First-principles data

RuFe2Ni (space group P4/mmm) by r2SCAN (remark: another spin order may be lower) => total magnetic moment 7.47 μB per formula unit
Y2TiCoO6 (space group Fm-3m) by PBEsol (remark: another spin order may be lower) => total magnetic moment 0.84 μB per formula unit
Cu4O3 (space group I4_1/amd) by HSE06 (remark: other calculations of this phase find no net moment) => total magnetic moment 2.00 μB per formula unit
CaBeF4 (space group I41/amd) by r²SCAN+rVV10 => total magnetic moment 0.00 μB per formula unit
PdFe2Cu2Ni2 (space group P-1) by r2SCAN (remark: another spin order may be lower) => total magnetic moment 7.66 μB per formula unit
PbMnPtO4 (space group Pbam) by PBE+U => total magnetic moment 0.00 μB per formula unit
Sc5MnSi2 (space group Cmcm) by PBE => total magnetic moment 0.00 μB per formula unit
Cu12OTe8 (space group F-43m) by r2SCAN => total magnetic moment 1.19 μB per formula unit
K4ScNp3Se8 (space group R-3m) by r²SCAN+rVV10 => total magnetic moment 12.0 μB per formula unit
NiMo2O6 (space group P2_12_12) by HSE06 => total magnetic moment 0.00 μB per formula unit
Sc2CoCu (space group P4/mmm) by r2SCAN => total magnetic moment 0.67 μB per formula unit
FeCoNi2Pt4 (space group I4/mmm) by r2SCAN (remark: another spin order may be lower) => total magnetic moment 8.79 μB per formula unit